Co2B on β-Ga2O3(100) | r²SCAN with HSE06 band edges (remark: this method failed its lab check) | electron barrier: 0.47 eV | hole barrier: 3.72 eV
tantalum nitride (10-10) [P-62m]/monoclinic Sb2AsS2(20-1) interface | r²SCAN+rVV10 with HSE06 band edges (remark: this method failed a lab check: a barrier's change between two metals on one substrate) | electron barrier: 0.47 eV | hole barrier: 0.14 eV